DFT results

According to r2SCAN+rVV10, Tc₂AcNaO₆ (R32, rhombohedral) has a cell volume (hexagonal axes) of 365.4 Å³ and a number of atoms in the cell of 30.
At the SevenNet-0 (machine-learned potential) level, HfSnSi₂O₇ (C2, monoclinic) shows a volume of the conventional unit cell of 286.2 Å³, a number of atoms in the cell of 22 and a volume per atom of 13.01 Å³.